PrIr₃B₂ in P6/mmm, #191 | r2SCAN meta-GGA | colour CIELAB (L*) 79 | colour CIELAB (a*) 0.00 | colour CIELAB (b*) 8 | colour CIELAB (C*) 8
La₂B₃C₂ in P2/m, #10 | r2SCAN meta-GGA | colour CIELAB (L*) 73 | colour CIELAB (a*) -3 | colour CIELAB (b*) 0.00 | colour CIELAB (C*) 3
La₂YP₂ in P4/mbm, #127 | r2SCAN+rVV10 | colour CIELAB (L*) 65 | colour CIELAB (a*) -2 | colour CIELAB (b*) -6 | colour CIELAB (C*) 7
Pu₃Sb in Pm3̄m, #221 | r2SCAN+rVV10 | colour CIELAB (L*) 78 | colour CIELAB (a*) 0.00 | colour CIELAB (b*) 5 | colour CIELAB (C*) 5
Ti3SnO in Cmcm | r2SCAN meta-GGA | colour CIELAB (L*) 77 | colour CIELAB (a*) 1 | colour CIELAB (b*) 2 | colour CIELAB (C*) 2
YPt₂AlSi in P4/nmm, #129 | r2SCAN meta-GGA | colour CIELAB (L*) 77 | colour CIELAB (a*) -4 | colour CIELAB (b*) 15 | colour CIELAB (C*) 15
Mg₂PdSi in P6₃/mmc, #194 | r2SCAN meta-GGA | colour CIELAB (L*) 78 | colour CIELAB (a*) -1 | colour CIELAB (b*) 3 | colour CIELAB (C*) 3
La₂PdCu₃ in Fmmm, #69 | r2SCAN meta-GGA | colour CIELAB (L*) 73 | colour CIELAB (a*) 5 | colour CIELAB (b*) -5 | colour CIELAB (C*) 7
Ir₄PdAl₅ in P4/mmm, #123 | r2SCAN meta-GGA | colour CIELAB (L*) 74 | colour CIELAB (b*) 10 | colour CIELAB (C*) 11
Ta₄Pd₃Te₁₆ in C2/m, #12 | r2SCAN+rVV10 | colour CIELAB (L*) 73 | colour CIELAB (a*) 2 | colour CIELAB (b*) 3 | colour CIELAB (C*) 4
Sc₃SeS₂ in Immm, #71 | r2SCAN meta-GGA | colour CIELAB (L*) 80 | colour CIELAB (a*) -2 | colour CIELAB (b*) 48 | colour CIELAB (C*) 48
ScHf5 in Cm | r2SCAN meta-GGA | colour CIELAB (L*) 79 | colour CIELAB (a*) -6 | colour CIELAB (b*) 0.00 | colour CIELAB (C*) 6
Nb5Ir4Au in P4/mmm | r2SCAN meta-GGA | colour CIELAB (L*) 80 | colour CIELAB (a*) -3 | colour CIELAB (b*) -1 | colour CIELAB (C*) 3
ScHfZnGa in F4̄3m, #216 | r2SCAN meta-GGA | colour CIELAB (L*) 79 | colour CIELAB (a*) 1 | colour CIELAB (b*) 5 | colour CIELAB (C*) 5
Y4SiI5 in C2/m | r2SCAN+rVV10 | colour CIELAB (L*) 59 | colour CIELAB (a*) -2 | colour CIELAB (b*) 15 | colour CIELAB (C*) 15
SmRu₂ in P6₃/mmc, #194 | r2SCAN meta-GGA | colour CIELAB (L*) 84 | colour CIELAB (a*) 0.00 | colour CIELAB (b*) 4 | colour CIELAB (C*) 4
Pb₂Sn₃Se₆ in C2/m, #12 | r2SCAN+rVV10 | colour CIELAB (L*) 73 | colour CIELAB (a*) -1 | colour CIELAB (b*) -1 | colour CIELAB (C*) 2
YMgCuIn in F-43m | r2SCAN meta-GGA | colour CIELAB (L*) 73 | colour CIELAB (a*) 0.00 | colour CIELAB (b*) -9 | colour CIELAB (C*) 9
EuPdTeO₆ in P312, #149 | r2SCAN meta-GGA | colour CIELAB (L*) 49 | colour CIELAB (a*) -2 | colour CIELAB (b*) -7 | colour CIELAB (C*) 7
Y₄GePS₂ in P2/m, #10 | r2SCAN meta-GGA | colour CIELAB (L*) 61 | colour CIELAB (a*) 2 | colour CIELAB (b*) 1 | colour CIELAB (C*) 2
MgPt₂ in Pnma, #62 | r2SCAN meta-GGA | colour CIELAB (L*) 84 | colour CIELAB (a*) 0.00 | colour CIELAB (b*) 5 | colour CIELAB (C*) 5
Pd₆Ag₅Au in Cmmm, #65 | r2SCAN meta-GGA | colour CIELAB (L*) 79 | colour CIELAB (a*) 1 | colour CIELAB (b*) 5 | colour CIELAB (C*) 5
LaPd₅Ag₂ in I4/mmm, #139 | r2SCAN meta-GGA | colour CIELAB (L*) 79 | colour CIELAB (a*) 1 | colour CIELAB (b*) 4 | colour CIELAB (C*) 4
Ta₇Mo₅ in Cmmm, #65 | r2SCAN meta-GGA | colour CIELAB (L*) 79 | colour CIELAB (a*) 1 | colour CIELAB (b*) 0.00 | colour CIELAB (C*) 1